Simulation summary

We ran DFT (r2SCAN) on PtAgAu in P3m1 and found that its avg. Bader charge (Pt) is -0.17 e, its avg. Bader charge (Ag) is 0.21 e and its avg. Bader charge (Au) is -0.04 e.
We ran r2SCAN+rVV10 on AsMgSe₃ in R3̄ and found that its avg. Bader charge (Mg) is 1.67 e, its avg. Bader charge (As) is 0.52 e and its avg. Bader charge (Se) is -0.73 e.